{"formula": "LiPtH₂", "sg": "P4/mmm, tetragonal", "xc": "r2SCAN", "volume of the unit cell (Z = 1) [Å³]": 35.20}